YMgZrN3 (C2/m); r²SCAN; volume of the unit cell (24 atoms): 303.4 Å³
cubic Al₂CuTi (Fm3̄m, cubic); r²SCAN+D3(BJ)-ATM; volume of the unit cell (16 atoms): 229.7 Å³